DFT results

Formula & Theory & Remark & Zero-frequency dielectric constant \\
\hline
glassy SnO$_{2}$-In$_{2}$O$_{3}$-SiO$_{2}$ (molar ratio 71.8:10.5:17.7) & r²SCAN & a learned potential made the glass & 12.8 \\
glassy ZrO$_{2}$-Nb$_{2}$O$_{5}$-Ta$_{2}$O$_{5}$ (molar ratio 74.2:14.5:11.3) & r²SCAN & a learned potential made the glass & 22.9 \\
glassy Se$_{53}$Ge$_{31}$Sb$_{16}$ & r²SCAN & a learned potential made the glass & 23.098 \\
glassy HfO$_{2}$-ZrO$_{2}$-Ta$_{2}$O$_{5}$-Al$_{2}$O$_{3}$ (molar ratio 64:21.7:9.1:5.1) & r²SCAN & a learned potential made the glass & 20.250 \\
glassy Al$_{2}$O$_{3}$-SrO (molar ratio 51.5:48.5) & r²SCAN & a learned potential made the glass & 9.674 \\
glassy HfO$_{2}$-BaO-La$_{2}$O$_{3}$ (molar ratio 66.3:23.2:10.5) & r²SCAN & a learned potential made the glass & 17.760 \\
glassy Ga$_{2}$O$_{3}$-ZnO-SnO$_{2}$ (molar ratio 77:12.4:10.6) & r²SCAN & a learned potential made the glass & 11.382 \\
glassy Ge$_{30}$S$_{28}$Se$_{25}$Sb$_{17}$ & r²SCAN & a learned potential made the glass & 17.219 \\
glassy Si$_{0.55}$C$_{0.12}$N$_{0.28}$H$_{0.05}$ (density 2.424 g/cm³) & r²SCAN & a learned potential made the glass & 11.258 \\
amorphous Ta56Ti44 oxide & r²SCAN & a learned potential made the glass & 22.828 \\
glassy CaO-SiO$_{2}$ (molar ratio 50:50) & r²SCAN & a learned potential made the glass & 8.794 \\
glassy SiO$_{2}$-B$_{2}$O$_{3}$-Al$_{2}$O$_{3}$-ZrO$_{2}$ (molar ratio 72.7:13.3:7.9:6.1) & r²SCAN & a learned potential made the glass & 4.482 \\
amorphous Si77N23 at 2.402 g/cm³ & r²SCAN & a learned potential made the glass & 14.516 \\
amorphous Al47Lu24Hf17Sc12 oxide & r²SCAN & a learned potential made the glass & 14.400 \\
glassy ZnO-In$_{2}$O$_{3}$-GeO$_{2}$-SiO$_{2}$ (molar ratio 69.9:7.5:14:8.6) & r²SCAN & a learned potential made the glass & 12.374 \\
glassy In$_{2}$O$_{3}$-SnO$_{2}$-Ga$_{2}$O$_{3}$ (41.3 mol% SnO$_{2}$ and 12.7 mol% Ga$_{2}$O$_{3}$, balance In$_{2}$O$_{3}$) & r²SCAN & a learned potential made the glass & 16.1 \\